DFT results

Crystal & Symmetry & Case & Theory & Remark & Result \\
\hline
β-gallium oxide & C2/m & oxygen self-interstitial (O$_\text{i}$) & DD-RSH-CAM & - & acceptor level (0/-) above E$_{v}$ 4.56 eV; acceptor level (0/-) below E$_{c}$ 1.16 eV; double acceptor level (-/2-) above E$_{v}$ 4.60 eV; double acceptor level (-/2-) below E$_{c}$ 1.13 eV \\
gamma-bismuth triborate & P2$_{1}$/c & germanium atom occupying a boron lattice site (Ge$_\text{B}$), Wyckoff 4e, x = 0.32, y = 0.66, z = 0.79 & r2SCAN with HSE06 band edges & - & transition level (+/-) above E$_{v}$ 3.64 eV; transition level (+/-) below E$_{c}$ 1.30 eV \\
Mg$_{3}$WN$_{4}$ & Pmn2$_{1}$ & tungsten self-interstitial (W$_\text{i}$) & HSE06 & - & transition level (5+/4+) above E$_{v}$ 0.44 eV; transition level (5+/4+) below E$_{c}$ 4.39 eV; triple donor level (3+/2+) above E$_{v}$ 2.10 eV; triple donor level (3+/2+) below E$_{c}$ 2.73 eV \\
GaAlP$_{2}$ & P-4m2 & antisite phosphorus on the gallium sublattice (P$_\text{Ga}$) & r2SCAN with HSE06 band edges & - & double donor level (2+/+) above E$_{v}$ 1.04 eV; double donor level (2+/+) below E$_{c}$ 1.25 eV; donor level (+/0) above E$_{v}$ 1.40 eV; donor level (+/0) below E$_{c}$ 0.89 eV; acceptor level (0/-) above E$_{v}$ 2.11 eV; acceptor level (0/-) below E$_{c}$ 0.17 eV \\
MgHf2O5 & Cmcm & N on O's site, site 8f at 0 0.31 0.07 & HSE06 & - & triple donor level (3+/2+) above E$_{v}$ 0.66 eV; triple donor level (3+/2+) below E$_{c}$ 5.79 eV; transition level (2+/0) above E$_{v}$ 1.43 eV; transition level (2+/0) below E$_{c}$ 5.03 eV; acceptor level (0/-) above E$_{v}$ 2.11 eV; acceptor level (0/-) below E$_{c}$ 4.34 eV \\
HfZrO4 & Pc & Zr vacancy, an ordered alloy & r²SCAN & v_Zr can rearrange into a lower defect & transition level (2-/4-) above E$_{v}$ 1.08 eV \\
zinc-blende InP & F-43m & Si on In's site next to a vacancy of In & r²SCAN & Si_In–v_In can rearrange into a lower defect & acceptor level (0/-) above E$_{v}$ 0.26 eV; double acceptor level (-/2-) above E$_{v}$ 0.50 eV \\
SnS2 & Fd-3m & Nd on Sn's site & HSE06 & 4f levels left out & transition level (+/-) above E$_{v}$ 0.60 eV; transition level (+/-) below E$_{c}$ 1.47 eV \\
Sr$_{2}$SnS$_{4}$ & Ama2 & lithium atom occupying a strontium lattice site (Li$_\text{Sr}$), 4b (0.25, 0.19, 0.46) & HSE06 & - & transition level (+/-) above E$_{v}$ 0.91 eV; transition level (+/-) below E$_{c}$ 2.70 eV \\
MgP2O6 & C2/c & Cl on O's site, site 8f at 0.03 0.38 0.4 & r2SCAN with HSE06 band edges & - & transition level (+/-) above E$_{v}$ 5.06 eV; transition level (+/-) below E$_{c}$ 2.68 eV \\
TiGeO$_{4}$ & P2$_{1}$/c & chlorine atom occupying an oxygen lattice site (Cl$_\text{O}$), Wyckoff 4e, x = 0.35, y = 0.7, z = 0.66 & HSE06 & further charges may be stable & donor level (+/0) above E$_{v}$ 3.06 eV; donor level (+/0) below E$_{c}$ 0.16 eV \\
potassium germyl & P2$_{1}$/m & aluminum atom occupying a germanium lattice site (Al$_\text{Ge}$) & HSE06 & further charges may be stable & transition level (+/-) above E$_{v}$ 2.14 eV; transition level (+/-) below E$_{c}$ 0.97 eV \\
Mg3WO6 & R-3 & interstitial Mg & HSE06 & further charges may be stable & double donor level (2+/+) above E$_{v}$ 3.68 eV; double donor level (2+/+) below E$_{c}$ 1.13 eV; donor level (+/0) above E$_{v}$ 4.10 eV; donor level (+/0) below E$_{c}$ 0.71 eV \\
AgCuCdSiSe$_{4}$ & I-4 & antisite cadmium on the silver sublattice (Cd$_\text{Ag}$) & r2SCAN with HSE06 band edges & - & donor level (+/0) above E$_{v}$ 1.36 eV; donor level (+/0) below E$_{c}$ 0.01 eV \\
a-O-Y (40 at.% Y, balance O) & - & carbon in an interstitial position (C$_\text{i}$), mean across sites & HSE06 & this method failed its lab check; a learned potential made the glass & transition level (4+/3+) above E$_{v}$ 3.45 eV; transition level (4+/3+) below E$_{c}$ 1.70 eV; triple donor level (3+/2+) above E$_{v}$ 1.88 eV; triple donor level (3+/2+) below E$_{c}$ 3.28 eV; double donor level (2+/+) above E$_{v}$ 3.75 eV; double donor level (2+/+) below E$_{c}$ 1.40 eV \\
MgHg$_{2}$S$_{3}$ & Imm2 & lithium atom occupying a magnesium lattice site (Li$_\text{Mg}$) & HSE06 & - & transition level (+/-) above E$_{v}$ 0.50 eV; transition level (+/-) below E$_{c}$ 1.04 eV \\
akimotoite (magnesium metasilicate) & - & silicon self-interstitial (Si$_\text{i}$) & DD-RSH-CAM & - & donor level (+/0) above E$_{v}$ 7.74 eV; donor level (+/0) below E$_{c}$ 2.47 eV; transition level (0/2-) above E$_{v}$ 8.36 eV; transition level (0/2-) below E$_{c}$ 1.84 eV \\
Ba2BiInSe5 & Cmc21 & Mn on In's site & r2SCAN+rVV10 with HSE06 band edges & - & donor level (+/0) above E$_{v}$ 0.17 eV; donor level (+/0) below E$_{c}$ 1.62 eV \\
wurtzite aluminum nitride & P6$_{3}$mc & nitrogen–silicon defect pair (N$_\text{i}$–Si$_\text{Al}$) & r²SCAN & the host may rearrange around Si_Al–N_i(-2) & transition level (0/2-) above E$_{v}$ 4.01 eV \\
double perovskite barium magnesium tungstate & - & potassium atom occupying a barium lattice site (K$_\text{Ba}$) & DD-RSH-CAM & further charges may be stable & acceptor level (0/-) above E$_{v}$ 1.63 eV; acceptor level (0/-) below E$_{c}$ 3.90 eV \\
LiMg4Os2H13 & P63/mmc & interstitial Os & HSE06 & - & transition level (4+/2+) above E$_{v}$ 0.71 eV; transition level (4+/2+) below E$_{c}$ 3.88 eV; transition level (2+/0) above E$_{v}$ 2.48 eV; transition level (2+/0) below E$_{c}$ 2.11 eV \\
o-hafnium oxide & Pca2$_{1}$ & titanium–silicon defect pair (Ti$_\text{Hf}$–Si$_\text{Hf}$) & r²SCAN & Si_Hf–Ti_Hf(-4) may not be converged & transition level (3-/4-) above E$_{v}$ 4.79 eV \\
CsTeSe$_{3}$ & P2$_{1}$/c & iodine atom occupying a selenium lattice site (I$_\text{Se}$), Wyckoff 4e, x = 0.35, y = 0.01, z = 0.71 & r2SCAN+rVV10 with HSE06 band edges & - & transition level (+/-) above E$_{v}$ 0.42 eV; transition level (+/-) below E$_{c}$ 0.89 eV \\
Y$_{4}$Zr$_{3}$O$_{12}$ & P-1 & zirconium self-interstitial (Zr$_\text{i}$) & DD-RSH-CAM & - & transition level (4+/3+) above E$_{v}$ 4.61 eV; transition level (4+/3+) below E$_{c}$ 2.54 eV; triple donor level (3+/2+) above E$_{v}$ 4.72 eV; triple donor level (3+/2+) below E$_{c}$ 2.44 eV; double donor level (2+/+) above E$_{v}$ 5.38 eV; double donor level (2+/+) below E$_{c}$ 1.78 eV \\